Simulation summary

compound  symmetry  system  theory  thermoelectric power for 10²¹ holes/cm³ at 600 K assuming a constant relaxation time [uV/K]  inertial (conductivity) effective mass at 10²¹ holes/cm³ and 600 K [m0]  p-type Fermi surface complexity factor N_v*K* (10²¹ cm⁻³, 600 K)  peak thermoelectric power factor (PF) for holes at 600 K with a constant relaxation time of 10 fs [μW/(cm K²)]  best-axis power factor S²σ at optimal hole doping at 600 K for a relaxation time of 10 fs [μW/(cm K²)]  ratio of the maximum p-type power factor along the best axis to the worst-axis power factor at the same carrier concentration and 600 K
Ba3SnTe4  Pmm2, No. 25  temperature: 600, bands: hse06, doping: 21  Boltzmann transport at a constant relaxation time (r2SCAN's bands fitted to HSE06's, with spin-orbit coupling)  112  1.86  1.2  23.7  33.1  2.8